DFT results

Compound; Space group; Case; Functional; Remark; Result
Cl5O4Re2; P-1; -; r2SCAN+rVV10; -; "electrons per atom (filled shells, Re 5d) 4.2; band centre from the valence band top (filled shells, Re 5d) -5.60 eV; electrons per atom (filled shells, O 2p) 4.5; band centre from the valence band top (filled shells, O 2p) -4.40 eV; electrons per atom (filled shells, Cl 3p) 5.3; band centre from the valence band top (filled shells, Cl 3p) -2.74 eV"
Nb6PdRh; I4/mmm; -; DFT (r2SCAN); -; "interband ε2 (0.5 eV) 98; interband ε2 (0.75 eV) 68; interband ε2 (1 eV) 64; interband ε2 (1.25 eV) 53; interband ε2 (1.5 eV) 51; interband ε2 (2 eV) 36"
Au on amorphous Al2O3; -; -; r2SCAN with HSE06 band edges; "a learned potential made the glass; doubtful"; hole barrier 3.169 eV
O7V3; C2/c; -; r2SCAN+U; -; net magnetic moment 0.10 μB/atom
Ag2Ge4La3Rh2; Immm; -; DFT (r2SCAN); -; "field gradient Vzz (Rh) -4.87 ×10²¹ V/m²; field gradient's asymmetry (Rh) 0.01; field gradient Vzz (Ag) 14.5 ×10²¹ V/m²; field gradient's asymmetry (Ag) 0.14"
Ba3Rb2S6U; C2/m; -; r2SCAN+rVV10 shifted to the HSE06 gap; -; "refractive index at 589 nm (at 4° from b) 2.06; refractive index at 589 nm (at 5° from a) 2.07; refractive index at 589 nm (nearly perpendicular to the ab plane) 2.12"
a-SrTiO (atomic ratio Sr:Ti:O = 20:20:60); -; indium replacing titanium, average over sites; hybrid DFT (HSE06); "this method failed its lab check; a learned potential made the glass; only 3 of 6 sites gave a value"; effective correlation energy U (charge -2) -1.10 eV
LiVMoO6; Cm; -; DFT (r2SCAN); -; net magnetic moment 0.00 μB/atom